DFT results

r2SCAN meta-GGA run on In4AlN5 in I-4m2 finished: lowest optical phonon at the zone centre (negative if imaginary) = 84.11 cm⁻¹